DFT results

1. O_3c vacancy with one Ti neighbor in HfO2 under Δμ(O) = −3 eV: DFT-HSE06 trap depth of the first electron 2.48 eV, first-electron relaxation energy 1.05 eV, effective correlation energy U 0.724 eV, binding energy 0.527 eV
2. O_3c vacancy with one Al neighbor in ZrO2 under Δμ(O) = −4 eV: VASP (PBEsol, Makov-Payne) trap depth of the first electron 0.381 eV, optical depth of the first trapped electron 1.24 eV, effective correlation energy U 0.239 eV, binding energy 1.13 eV